Simulation summary

Compound, Space group, Theory, Result
CoTbO3, "Pnma, no. 62", PBE, unit cell volume 211.4 Å³; number of atoms in the cell 20
MoV2, "Fmmm, no. 69", r²SCAN, unit-cell volume (Z = 4) 168.2 Å³